DFT results

Formula	Space group	Method	Conventional cell volume [Å³]	Number of formula units Z
MgSc2CSn	P4/mmm	HISS	89.63	1